| Crystal | Symmetry | Method | Unit cell volume [Å³] | Number of formula units Z |
|---|---|---|---|---|
| NbCsSe₂ | P6₃/mmc, hexagonal | r2SCAN+rVV10 | 201.0 | 2 |